Simulation summary

## CsMnZrSe3 [Cmcm]
r2SCAN+rVV10 results
cell volume V (24 atoms): 658.6 Å³

## wurtz-kesterite Ag2ZnSiS4
r²SCAN results
cell volume V (16 atoms): 333.4 Å³

## SiGe7 [P-43m]
revTPSS results
cell volume V (8 atoms): 171.2 Å³

## MgHgZn2S4 [No. 121]
WC results
cell volume V: 343.4 Å³
number of atoms in the cell: 16